r2SCAN+rVV10 run on Rb2PdO2 (Immm) finished: total magnetic moment per atom = 0.00 μB per atom
r2SCAN+rVV10 run on CuNb3O8 (P21/c) finished: total magnetic moment per atom = 0.00 μB per atom
PBE run on Ge5O3(BO3)2Te4 (C2) finished: total magnetic moment per atom = 0.00 μB per atom
optB86b-vdW run on RuOsO2Br4 (C2/m) finished: total magnetic moment per atom = 0.00 μB per atom
r2SCAN run on SrB2S4 (R3c) finished: total magnetic moment per atom = 0.00 μB per atom
r2SCAN run on Ti4Co7Si3 (R-3) finished: total magnetic moment per atom = 0.50 μB per atom
PBE run on Cs2NaLuCl6 double perovskite finished: total magnetic moment per atom = 0.00 μB per atom
PBE run on TiFeSb4(100) surface (I422), 10.0 Å slab finished: total magnetic moment per atom = 0.35 μB per atom
r2SCAN run on TlCd2GaTe4 (I-42m) finished: total magnetic moment per atom = 0.00 μB per atom
r2SCAN run on LiVSe2 (P6_3/mmc) finished: total magnetic moment per atom = 0.00 μB per atom
PBE0 run on CsZnF3 (Pm-3m) finished: total magnetic moment per atom = 0.00 μB per atom
r2SCAN run on β-CrPO4 (Cmcm) finished: total magnetic moment per atom = 0.00 μB per atom
r2SCAN run on CuBe (Pm-3m) finished: total magnetic moment per atom = 0.00 μB per atom
r2SCAN run on Zr2VO5(PO4) (Aem2) finished: total magnetic moment per atom = 0.00 μB per atom
r2SCAN+rVV10 run on PbBiInTe4 (P3m1) finished: total magnetic moment per atom = 0.00 μB per atom
r2SCAN run on Y3FePd2Al3 (P-62m) finished: total magnetic moment per atom = 0.00 μB per atom
r2SCAN run on ScMnCo2Si2 (P2_1/m) finished: total magnetic moment per atom = 0.00 μB per atom
PBEsol run on UFe2SiC (Cmcm) finished: total magnetic moment per atom = 0.15 μB per atom
r2SCAN+rVV10 run on Ge3TeI2Br2 (P-3m1) finished: total magnetic moment per atom = 0.00 μB per atom
r2SCAN run on RbNaLi2O2 (P4/nmm) finished: total magnetic moment per atom = 0.00 μB per atom
PBE run on W3Cr (Pm-3n) finished: total magnetic moment per atom = 0.00 μB per atom
PBE run on MoBe2C2 (P-3m1) finished: total magnetic moment per atom = 0.00 μB per atom
r2SCAN run on NaMnAsPO7 (P1) finished: total magnetic moment per atom = 0.00 μB per atom
r2SCAN run on Zr6SnSi (Pm-3) finished: total magnetic moment per atom = 0.20 μB per atom